Calculated properties

crystal & space group & method & result \\
\hline
ScSF & P6$_3$/mmc & LDA & unit cell volume (Z = 2) 82.09 Å³ \\
TaTiRu2 & P4/mmm & r²SCAN & cell volume (4 atoms) 60.10 Å³ \\
zinc-blende AlP & F$\bar{4}$3m & r²SCAN & volume of the unit cell 164.5 Å³; number of formula units Z 4 \\
Rb & I41/amd & GGA-PBE & volume of the unit cell 382.7 Å³; number of atoms in the cell 4 \\